1. Ba₄SbPO [I4mm, No. 107]: DFT (r2SCAN) ordinary index of refraction no (E ⊥ c) 2.766, nc 2.716
2. La₆RuGa₂ [P-62m, No. 189]: DFT (r2SCAN) optical reflectivity R at 450 nm 62 %, optical reflectivity R at 550 nm 60 %, optical reflectivity R at 633 nm 57 %, optical reflectivity R at 650 nm 56 %
3. ZrPtAl [P-62m, No. 189], uniaxially strained by -3% along [1-100]: DFT-PBEsol (remark: doubtful: the average over energy may be far from the value at the Fermi level itself, and can even change the other way) density of states N(E) averaged over approximately EF ± 0.2 eV 0.684 states/eV per atom
4. La₆SnBi₅ [C2/m, No. 12], 119Sn Mössbauer effect: r2SCAN+rVV10 Sn Mössbauer isomer shift with respect to CaSnO₃ or SnO₂ 2.06 mm/s, nuclear quadrupole splitting of Sn -0.11 mm/s